Calculated properties

r²SCAN+rVV10 gives LiHg2Br5 (lithium mercury bromide) (space group Cm, #8) a volume of the unit cell (16 atoms) of 479.4 Å³. r²SCAN+U gives La3NiAl2O9 (lanthanum nickel aluminum oxide) (space group P-3m1, #164) a unit-cell volume (Z = 1) of 165.3 Å³ and a volume per atom of 11.02 Å³.